First-principles data

[DFT-r2SCAN] Sn2GaY8 (space group No. 12): net spin moment (with spin-orbit coupling) = 0.59 μB per formula unit
[DFT-r2SCAN] IrRh3Sr8O16 (space group No. 82): net spin moment (with spin-orbit coupling) = 3.11 μB per formula unit